Computed values

Compound & Space group & System & Method & Formation energy with Fermi level in mid gap [eV] \\
\hline
IrSb2 & P21/c & O on Sb's site, site 4e at 0.16 0.64 0.32, in the growth that favours it most & r2SCAN with HSE06 band edges & 2.82 \\